With r2SCAN meta-GGA, we obtain for monoclinic LiAg3Ir2O6 (space group C2/m) a rms displacement along one axis at 298 K (Li) of 0.146 Å, a rms displacement along one axis at 298 K (Ag) of 0.107 Å, a rms displacement along one axis at 298 K (Ir) of 0.080 Å and a rms displacement along one axis at 298 K (O) of 0.100 Å. With r2SCAN meta-GGA, we obtain for half-Heusler YPdBi a rms displacement along one axis at 298 K (Y) of 0.081 Å, a rms displacement along one axis at 298 K (Pd) of 0.090 Å and a rms displacement along one axis at 298 K (Bi) of 0.078 Å. Calculations on orthorhombic BaTm2S4 (space group Pnma) with r2SCAN+rVV10 yield a rms displacement along one axis at 298 K (Ba) of 0.089 Å, a rms displacement along one axis at 298 K (Tm) of 0.082 Å and a rms displacement along one axis at 298 K (S) of 0.087 Å.